{"compound": "NbCoAs", "space_group": "Pnma", "method": "r²SCAN", "plasma frequency ω_p [eV]": 2.28, "Fermi velocity v_F (rms) [×10⁵ m/s]": 2.69, "electrical resistivity times electron MFP [×10⁻¹⁶ Ω m²]": 27.4, "ħω_p,min [eV]": 2.21, "largest intraband plasma frequency [eV]": 2.36, "figure of merit ρλ along the optimal transport axis [×10⁻¹⁶ Ω m²]": 23.2}
{"compound": "PtUSe4", "space_group": "P2/m", "method": "r²SCAN+rVV10", "DOS(E_F) [per eV per atom]": 0.41}
{"compound": "Cu2HgSnSe3S", "space_group": "Cm", "system": "Cu vacancy, in the growth that favours it most", "method": "r²SCAN with HSE06 band edges", "E_form at the VBM (q = 0) [eV]": 0.66, "E_form at the VBM (q = -1) [eV]": 0.73}
{"compound": "AgMn2I6", "space_group": "P-31m", "method": "r²SCAN+U+rVV10", "magnetic moment per atom [μB/atom]": 1.00}